1. NaGaSe<sub>2</sub> (I4/mcm): MACE-MPA-0 (machine-learned potential) unit cell volume (Z = 4) 388.9 Å³
2. Nb<sub>4</sub>CuAl (I422): MACE-MPA-0 (machine-learned potential) unit-cell volume 203.9 Å³, number of formula units Z 2
3. ZrVTeS<sub>7</sub> (P1): DFT (PBEsol) unit cell volume (Z = 1) 191.9 Å³, volume per atom 19.19 Å³
4. In<sub>2</sub>Ga<sub>2</sub>Se<sub>3</sub>Te (P3m1): PBE+D3(BJ) unit cell volume (8 atoms) 224.9 Å³